Computed values

Y$_2$Te$_3$ (space group R$\bar{3}$c, no. 167)
functional: PET-MAD-S 1.6 (machine-learned potential)
unit cell volume (hexagonal axes, 30 atoms): 1079 Å³

NbCu$_3$Al (space group Cmcm, no. 63)
functional: PET-OMAD-S (machine-learned potential)
unit cell volume (Z = 4): 265.7 Å³
volume per atom: 13.28 Å³

Dy$_6$Fe$_2$Al (space group Immm, no. 71)
functional: GGA-PBE
unit cell volume: 892.8 Å³
number of atoms in the cell: 36
volume per atom: 24.80 Å³

Li$_2$GeWO$_6$ (space group R3, no. 146)
functional: r²SCAN
unit-cell volume (hexagonal axes): 307.5 Å³
number of formula units Z: 3
volume per atom: 10.25 Å³

graphite (C) (space group P63/mmc)
functional: GFN1-xTB (tight binding)
unit cell volume: 34.18 Å³
number of atoms in the cell: 4

RbCuMnS$_2$ (space group I$\bar{4}$m2, no. 119)
functional: GGA-PBEsol
volume of the conventional unit cell: 201.8 Å³
number of formula units Z: 2
volume per atom: 20.18 Å³

MgLaPd$_2$Al (space group I$\bar{4}$m2, no. 119)
functional: optB88-vdW
volume of the unit cell: 207.0 Å³
number of formula units Z: 2

HgAl$_2$GeAs$_4$ (space group I$\bar{4}$2m, no. 121)
functional: r2SCAN+rVV10
unit cell volume (16 atoms): 379.4 Å³
volume per atom: 23.71 Å³

Y$_5$Ni$_6$ (space group Cmmm, no. 65)
functional: r²SCAN
unit-cell volume: 424.2 Å³
number of atoms in the cell: 22
volume per atom: 19.28 Å³

Sc$_3$V$_2$Si$_3$ (space group P6$_3$/mcm, no. 193)
functional: r²SCAN
cell volume (Z = 2): 266.2 Å³

Ge$_{38}$Sb$_7$NI$_8$ (space group R3, no. 146)
functional: HSEsol
volume of the unit cell (hexagonal axes): 3697 Å³
number of atoms in the cell: 162

Mg4CuAl (space group I422)
functional: DFT-LDA
unit cell volume: 226.8 Å³
number of atoms in the cell: 12
volume per atom: 18.90 Å³